First-principles data

Formula; Space group; Functional; Electron λ_mfp(300 K) [nm]; Phonon-limited electrical resistivity at 300 K [μΩ cm]
Y2AsS; R-3m; phonons alone in r2SCAN, at 300 K; 9.8; 17.63